First-principles data

Formula; Space group; System; Method; Remark; Result
calcium niobium oxide (CaNb2O4); Pbcm, No. 57; p-type carriers; r²SCAN + spin-orbit coupling; -; "maximum PF/τ at room temperature 3.4 ×10¹⁰ W/(m K² s); maximum PF/τ at 600 K 9.2 ×10¹⁰ W/(m K² s); maximum PF/τ at 900 K 16 ×10¹⁰ W/(m K² s)"
bismuth magnesium oxide (Bi2MgO4); C2/m, No. 12; electrons in the conduction band; HSE06 + spin-orbit coupling; -; "maximum power factor divided by relaxation time at 600 K with a Seebeck coefficient magnitude of at least 100 μV/K 11 ×10¹⁰ W/(m K² s); maximum power factor divided by relaxation time at 900 K with a Seebeck coefficient magnitude of at least 100 μV/K 22 ×10¹⁰ W/(m K² s)"
thallium selenide (Tl2Se3); C2/c, No. 15; p-type carriers; r²SCAN + spin-orbit coupling; The undoped crystal's own electrons and holes change the coefficient by 10 μV/K or more up to 10¹⁸ per cm³ at 600 K and up to 10¹⁹ at 900 K, and the second set's often at heavier doping and lower temperature too. Those values, of which some even have their sign reversed, hang on the gap, and on giving electrons and holes the same relaxation time. r2SCAN usually makes a gap too narrow. HSE06 gives these bands a gap of 0.97 eV; maximum power factor divided by relaxation time at room temperature with a Seebeck coefficient magnitude of at least 100 μV/K 10 ×10¹⁰ W/(m K² s)
KErO2; R-3m; holes; HSE06; -; "maximum PF/τ at room temperature 30 ×10¹⁰ W/(m K² s); maximum PF/τ at 600 K 53 ×10¹⁰ W/(m K² s); maximum PF/τ at 900 K 63 ×10¹⁰ W/(m K² s)"
wulfenite (PbMoO4); -; p-type carriers; HSE06 + spin-orbit coupling; -; "maximum PF/τ at room temperature 26 ×10¹⁰ W/(m K² s); maximum PF/τ at 600 K 48 ×10¹⁰ W/(m K² s); maximum PF/τ at 900 K 61 ×10¹⁰ W/(m K² s)"
sodium gallium chromium oxide (NaGaCr2O8); C2/m, No. 12; p-type carriers; HSE06 + spin-orbit coupling; -; "maximum PF/τ at room temperature 16 ×10¹⁰ W/(m K² s); maximum PF/τ at 600 K 28 ×10¹⁰ W/(m K² s); maximum PF/τ at 900 K 35 ×10¹⁰ W/(m K² s)"
potassium yttrium oxide (KYO2); R-3m, No. 166; p-type carriers; r²SCAN + spin-orbit coupling; -; "maximum PF/τ at room temperature 33 ×10¹⁰ W/(m K² s); maximum PF/τ at 600 K 49 ×10¹⁰ W/(m K² s); maximum PF/τ at 900 K 55 ×10¹⁰ W/(m K² s)"
Ba2SrCaSb2O; Immm, No. 71; electrons in the conduction band; r²SCAN + spin-orbit coupling; The undoped crystal's own electrons and holes change the coefficient by 10 μV/K or more up to 10¹⁸ per cm³ at 900 K, and the second set's often at heavier doping and lower temperature too. Those values hang on the gap, and on giving electrons and holes the same relaxation time. r2SCAN usually makes a gap too narrow. HSE06 gives these bands a gap of 0.76 eV; "maximum PF/τ at room temperature 2.6 ×10¹⁰ W/(m K² s); maximum PF/τ at 600 K 6.8 ×10¹⁰ W/(m K² s); maximum PF/τ at 900 K 12 ×10¹⁰ W/(m K² s)"
MgCdTe2; Pmn21; electrons; HSE06 + spin-orbit coupling; -; maximum power factor divided by relaxation time at 900 K with a Seebeck coefficient magnitude of at least 100 μV/K 7.8 ×10¹⁰ W/(m K² s)
monoclinic AgO; -; p-type carriers; r²SCAN + spin-orbit coupling; The undoped crystal's own electrons and holes change the coefficient by 10 μV/K or more up to 10¹⁹ per cm³ at 300 K, up to 10²⁰ at 600 K and up to 10²¹ at 900 K, and the second set's often at heavier doping and lower temperature too. Those values, of which some even have their sign reversed, hang on the gap, and on giving electrons and holes the same relaxation time. r2SCAN usually makes a gap too narrow. HSE06 gives these bands a gap of 0.84 eV; "maximum PF/τ at room temperature 21 ×10¹⁰ W/(m K² s); maximum PF/τ at 600 K 53 ×10¹⁰ W/(m K² s); maximum PF/τ at 900 K 57 ×10¹⁰ W/(m K² s)"
magnesium cadmium zinc telluride (MgCd2ZnTe4); I-4, No. 82; electrons in the conduction band; HSE06 + spin-orbit coupling; -; maximum power factor divided by relaxation time at 900 K with a Seebeck coefficient magnitude of at least 100 μV/K 7.5 ×10¹⁰ W/(m K² s)
ZnAlAsS; R3m, No. 160; electrons in the conduction band; HSE06 + spin-orbit coupling; -; "maximum PF/τ at room temperature 5.4 ×10¹⁰ W/(m K² s); maximum PF/τ at 600 K 18 ×10¹⁰ W/(m K² s); maximum PF/τ at 900 K 37 ×10¹⁰ W/(m K² s)"